Q: What does DFT-r2SCAN give for Fe$_{6}$SiAs$_{2}$ (space group #189)?
A: The unit cell volume is 113.2 Å³ and the number of atoms in the cell is 9.

Q: What does DFT (LDA) give for CdCl2 (space group R-3m)?
A: The unit cell volume (hexagonal axes, Z = 3) is 208.4 Å³.

Task: estimate the DFT-PBEsol result for Ca$_{3}$GeN (space group #221).
Answer: unit cell volume (Z = 1) 107.5 Å³ and volume per atom 21.49 Å³

Task: estimate the WC result for tetragonal NbRu.
Answer: unit-cell volume (2 atoms) 31.12 Å³ and volume per atom 15.56 Å³

Task: estimate the DFT (LDA) result for KGaCl2Br2 (space group C2/m).
Answer: volume of the conventional unit cell (12 atoms) 303.5 Å³ and volume per atom 25.29 Å³

Q: What does DFT-PBEsol give for intermetallic TaCu$_{2}$In (space group #123)?
A: The unit cell volume is 60.80 Å³ and the number of atoms in the cell is 4.

Q: What does r²SCAN+rVV10 give for K2Sn2O3 (space group C2/m)?
A: The cell volume V (28 atoms) is 571.2 Å³.

Q: What does r²SCAN+rVV10 give for Ta3PoI7 (space group P3m1)?
A: The volume of the unit cell is 358.9 Å³ and the number of formula units Z is 1.